Calculated properties

Ba7Sr4Ca in #12 | r²SCAN | K0 10 GPa
LiOsF6 in #148 | r²SCAN | K0 18 GPa
TiBi2 in #70 | r²SCAN | K0 79 GPa
La2Zn2Al3 in #12 | r²SCAN | K0 62 GPa
SbTe3 in #123 | r²SCAN+rVV10 | K0 58 GPa
Sr4AsBr5 in #12 | PBEsol | K0 17 GPa
Sc6Ir5Zn in #71 | r²SCAN | K0 160 GPa
Zr2Ni2Sn in #127 | r²SCAN | K0 146 GPa